First-principles data

We ran r2SCAN with HSE06 band edges on a vacancy on the Ge sublattice in TiGeO₄ (P2₁/c) (in the growth environment that most promotes this defect) (remark: further charges may be stable) and found that its formation energy with Fermi level in mid gap is 3.92 eV. When Pd8Bi2As (C2/m) is calculated with DFT-r2SCAN, the permittivity at 633 nm (ε1) is -4.6 and the permittivity at 633 nm (ε2) is 20. We ran DFT-r2SCAN on Hf2ZrAlN (Cmcm) and found that its elastic constant (C11) is 294 GPa, its elastic constant (C12) is 99.8 GPa, its elastic constant (C13) is 106 GPa, its elastic constant (C22) is 259 GPa, its elastic constant (C23) is 90.6 GPa and its elastic constant (C33) is 277 GPa. When a NbCrSi(101̄0) slab (P6̄2m) (top layer Nb, then Si) is calculated with DFT-r2SCAN, the work function is 4.04 eV. We ran r2SCAN+U+rVV10 on Fr₂AgMoCl₆ (Fm3̄m) and found that its energy above hull is 0.0 meV/atom, its density is 5.11 g/cm³ and its formation energy with spin-orbit coupling is -1.623 eV/atom. When the (100) surface of ZnAl2Te4 (I-4) (ending in 2 Te over ZnAl2) is calculated with r2SCAN+rVV10, the outer atoms move out from slab middle (Te) is 0.13 Å. We ran DFT-HSE06 on Mg₃ZnO₄ (Pmmm) (uniaxially strained by -1% along [010]) and found that its calculated smallest direct gap is 5.467 eV. When amorphous silicon zirconium boron oxide (Zr/(Si+Zr+B) = 0.23, B/(Si+Zr+B) = 0.15) is calculated with r2SCAN+rVV10 (remark: a learned potential made the glass; the cells have voids), the harmonic heat capacity (100 K) is 0.241 J/(g K), the harmonic heat capacity (150 K) is 0.369 J/(g K), the harmonic heat capacity (200 K) is 0.475 J/(g K), the harmonic heat capacity (250 K) is 0.563 J/(g K), the harmonic heat capacity (300 K) is 0.636 J/(g K) and the harmonic heat capacity (400 K) is 0.746 J/(g K). When La₄Ag₂GaAl (R3̄m) is calculated with DFT-r2SCAN, the permittivity at 633 nm (ε1) is -1.2 and the permittivity at 633 nm (ε2) is 19. We ran r2SCAN+D3(BJ)-ATM on Cl substituting for S (site 2 of 3) in AlPS3Se (P1) (1 in 18) (remark: doubtful: it includes the strain energy of another functional's geometry) and found that its substitution energy is 0.16 eV. When wadeite-type Rb₂TiSi₃O₉ (temperature: 300) is calculated with DFT-HSE06, the lattice thermal conductivity along c at 300 K by the Boltzmann equation in HSE06 is 3.25 W/(m K). We ran DFT-r2SCAN on Y₄AuGaO (Cmcm) and found that its states at the Fermi level is 0.12 per eV per atom. We ran DFT-HSE06 on WV₂C₃ (Cm) and found that its volume is 9.5 Å³ per atom. When Zr2Ti2In (I4/mmm) is calculated with DFT-r2SCAN, the unscreened plasma energy of free electrons is 3.81 eV, the least unscreened plasma energy over polarisations is 3.30 eV, the lowest plasmon is 15.89 eV, the plasmonic quality −ε1/ε2 at 633 nm is 0.00, the sunlight absorbed by an opaque piece is 41 % and the daylight through a 10 nm film is 21 %. We ran DFT-r2SCAN on vanadium dioxide fluoride (VO₂F) (P1) and found that its volume is 12.5 Å³ per atom. We ran DFT-r2SCAN on MgFe₃P₂ (C2/m) and found that its plasma frequency is 1.97 eV, its rms Fermi velocity is 2.32 ×10⁵ m/s, its resistivity times mean free path is 32.6 ×10⁻¹⁶ Ω m², its lowest plasma frequency is 1.27 eV, its highest plasma frequency is 2.39 eV and its resistivity times mean free path along best axis is 22.2 ×10⁻¹⁶ Ω m². We ran r2SCAN shifted to the HSE06 gap on Na₂TlAgF₆ (R3) and found that its calculated onset above band gap is 0.30 eV, its onset of direct absorption at 10 per μm is 3.84 eV, its direct absorption at 589 nm is 0.00 per μm and its efficiency of an ideal solar cell 0.5 μm thick by direct absorption is 4.8 %. We ran r2SCAN+rVV10 on NdTiTe₃ (Pnma) and found that its volume is 28.9 Å³ per atom. When Ba₃Sb₂Si₂ (Immm) is calculated with PET-OMat-S (machine-learned potential) (remark: without LO-TO splitting), the highest zone-center phonon frequency is 321 cm⁻¹. When YHAt₂ (P6₃/mmc) is calculated with r2SCAN shifted to the HSE06 gap + spin-orbit coupling, the calculated onset above band gap is 0.38 eV, the onset of direct absorption at 10 per μm is 3.01 eV, the direct absorption at 589 nm is 0.00 per μm and the efficiency of an ideal solar cell 0.5 μm thick by direct absorption is 6.2 %. When Y₂VO₅ (P2₁2₁2₁) is calculated with r2SCAN+U, the magnetisation is 0.11 T. We ran DFT-r2SCAN on wurtz-stannite Li₂CdSiS₄ and found that its nearest neighbours (Si–S) is 2.13 Å, its nearest neighbours (Li–S) is 2.39 Å and its nearest neighbours (Cd–S) is 2.53 Å. When Mg4ZnS5 (R3m) (+1.5% uniaxial strain along [11-20]) is calculated with HSE03, the calculated band gap is 3.58 eV. When Co₃NiMn₄ (Im3̄m) is calculated with rMS-RPBEl, the calculated band gap is 0.00 eV.